Formula & Space group & Theory & Result \\
\hline
SrLa4Si3O13 & P63 & DFT (r2SCAN) & number of electrons in occupied 5d states per La atom 1.1; occupied La 5d band centre relative to the VBM -2.46 eV; number of electrons in occupied 4f states per La atom 0.2; occupied La 4f band centre relative to the VBM -1.50 eV; number of electrons in occupied 3p states per Si atom 0.9; occupied Si 3p band centre relative to the VBM -3.78 eV \\
monazite-type lanthanum arsenate & - & DFT (r2SCAN) & number of electrons in occupied 4p states per As atom 1.2; occupied As 4p band centre relative to the VBM -4.19 eV; number of electrons in occupied 2p states per O atom 4.9; occupied O 2p band centre relative to the VBM -1.87 eV \\
C$_{9}$H$_{6}$O$_{4}$Zn & P2$_{1}$/c, no. 14 & r²SCAN+rVV10 & number of electrons in occupied 2p states per O atom 4.8; occupied O 2p band centre relative to the VBM -3.70 eV \\
C4H6AgN3 & Pna21, no. 33 & r²SCAN+rVV10 & number of electrons in occupied 4d states per Ag atom 9.8; occupied Ag 4d band centre relative to the VBM -2.45 eV; number of electrons in occupied 2p states per C atom 2.8; occupied C 2p band centre relative to the VBM -5.46 eV; number of electrons in occupied 2p states per N atom 3.6; occupied N 2p band centre relative to the VBM -4.74 eV \\
Au$_{2}$Mg$_{2}$Y & P2$_{1}$/m, no. 11 & DFT (r2SCAN) & number of electrons in occupied 4d states per Y atom 2.4; normalized first moment of the occupied Y 4d projected density of states about E$_{F}$ -2.34 eV; number of electrons in occupied 5d states per Au atom 9.7; normalized first moment of the occupied Au 5d projected density of states about E$_{F}$ -5.05 eV \\
Cu$_{2}$Sc & I4/mmm, no. 139 & DFT (r2SCAN) & number of electrons in occupied 3d states per Sc atom 2.1; normalized first moment of the occupied Sc 3d projected density of states about E$_{F}$ -2.12 eV; number of electrons in occupied 3d states per Cu atom 9.7; normalized first moment of the occupied Cu 3d projected density of states about E$_{F}$ -3.25 eV \\
(NH4)2In2B2P4O16(OH)2 & P-1 & DFT (r2SCAN) & number of electrons in occupied 2p states per N atom 4.2; occupied N 2p band centre relative to the VBM -6.64 eV; number of electrons in occupied 1s states per H atom 0.4; occupied H 1s band centre relative to the VBM -6.74 eV; number of electrons in occupied 5s states per In atom 0.5; occupied In 5s band centre relative to the VBM -6.20 eV \\
CaCuAl3 & Pnma & DFT (r2SCAN) & number of electrons in occupied 3d states per Cu atom 9.7; normalized first moment of the occupied Cu 3d projected density of states about E$_{F}$ -4.12 eV; number of electrons in occupied 3p states per Al atom 2.5; normalized first moment of the occupied Al 3p projected density of states about E$_{F}$ -3.20 eV \\
AlZn$_{2}$Ni$_{5}$B$_{2}$ & P4/mbm, no. 127 & DFT (r2SCAN) & number of electrons in occupied 3d states per Ni atom 8.9; normalized first moment of the occupied Ni 3d projected density of states about E$_{F}$ -2.53 eV; number of electrons in occupied 3d states per Zn atom 10; normalized first moment of the occupied Zn 3d projected density of states about E$_{F}$ -7.64 eV; number of electrons in occupied 3p states per Al atom 2.7; normalized first moment of the occupied Al 3p projected density of states about E$_{F}$ -4.19 eV \\
GaRh$_{4}$TiMg$_{2}$ & P4/mmm, no. 123 & DFT (r2SCAN) & number of electrons in occupied 3d states per Ti atom 2.7; normalized first moment of the occupied Ti 3d projected density of states about E$_{F}$ -2.70 eV; number of electrons in occupied 4d states per Rh atom 8.6; normalized first moment of the occupied Rh 4d projected density of states about E$_{F}$ -2.64 eV; number of electrons in occupied 4s states per Ga atom 1.2; normalized first moment of the occupied Ga 4s projected density of states about E$_{F}$ -7.29 eV \\
Np$_{3}$ScRb$_{4}$Te$_{8}$ & R$\bar{3}$m, no. 166 & r²SCAN+rVV10 & number of electrons in occupied 4p states per Rb atom 6.0; occupied Rb 4p band centre relative to the VBM -11.75 eV; number of electrons in occupied 3d states per Sc atom 1.6; occupied Sc 3d band centre relative to the VBM -2.29 eV; number of electrons in occupied 6d states per Np atom 1.9; number of electrons in occupied 5f states per Np atom 4.2 \\
In$_{2}$Zn$_{2}$Mg$_{2}$La & R$\bar{3}$m, no. 166 & DFT (r2SCAN) & number of electrons in occupied 5s states per In atom 1.4; normalized first moment of the occupied In 5s projected density of states about E$_{F}$ -6.07 eV; number of electrons in occupied 5p states per In atom 3.4; normalized first moment of the occupied In 5p projected density of states about E$_{F}$ -2.23 eV \\
thallium(I) orthoborate (Tl$_{3}$BO$_{3}$) & P6$_{3}$/m, no. 176 & DFT (r2SCAN) & number of electrons in occupied 2p states per O atom 4.9; occupied O 2p band centre relative to the VBM -3.57 eV \\
Ca3GaN & Pm-3m & DFT (r2SCAN) & number of electrons in occupied 4s states per Ga atom 1.7; normalized first moment of the occupied Ga 4s projected density of states about E$_{F}$ -5.68 eV; number of electrons in occupied 4p states per Ga atom 3.1; normalized first moment of the occupied Ga 4p projected density of states about E$_{F}$ -0.79 eV; number of electrons in occupied 2p states per N atom 4.9; normalized first moment of the occupied N 2p projected density of states about E$_{F}$ -1.69 eV \\
VAcLiN$_{3}$ & Cmcm, no. 63 & DFT (r2SCAN) & number of electrons in occupied 6d states per Ac atom 1.3; occupied Ac 6d band centre relative to the VBM -2.97 eV; number of electrons in occupied 5f states per Ac atom 0.4; occupied Ac 5f band centre relative to the VBM -2.44 eV; number of electrons in occupied 3d states per V atom 3.1; occupied V 3d band centre relative to the VBM -3.51 eV \\
MoV$_{2}$Ge$_{6}$ & C222, no. 21 & DFT (r2SCAN) & number of electrons in occupied 4p states per Ge atom 2.7; normalized first moment of the occupied Ge 4p projected density of states about E$_{F}$ -4.45 eV \\